According to PBE, CaGa₂ (#194) has a unit cell volume (6 atoms) of 129.5 Å³ and a volume per atom of 21.58 Å³. At the PBE level, zinc-blende TiC (F-43m) shows a cell volume V of 105.8 Å³ and a number of formula units Z of 4. At the PBEsol level, TaNb₂P₃ (#71) shows a unit cell volume (12 atoms) of 191.8 Å³. At the r2SCAN level, Hf(AsO₄)Cl (#15) shows a volume of the conventional unit cell (28 atoms) of 479.9 Å³.